DFT results

PBE+D3(BJ) run on WMoS4 [C2/m], sheet, 1 layer finished: cleavage energy = 0.54 J/m²
rVV10 run on Mn2SbPSe6 [R3], sheet, 1 layer finished: cleavage energy = 0.41 J/m²